DFT results

| Crystal | Space group | Theory | Result |
|---|---|---|---|
| Al$_3$B$_2$As$_4$Sb | R3m, #160 | DFT (PBEsol) | unit-cell volume (hexagonal axes) 600.5 Å³; number of atoms in the cell 30 |
| Ca$_6$P$_3$N | R3, #146 | r2SCAN meta-GGA | unit-cell volume (hexagonal axes) 756.9 Å³; number of formula units Z 3; volume per atom 25.23 Å³ |